DFT results

We ran PBEsol on TiRhCu₂ intermetallic in #123 and found that its cell volume V is 51.38 Å³ and its number of formula units Z is 1.
We ran r2SCAN on zirconium antimonide (Zr₅Sb₄) in #193 and found that its conventional cell volume (18 atoms) is 401.0 Å³ and its volume per atom is 22.28 Å³.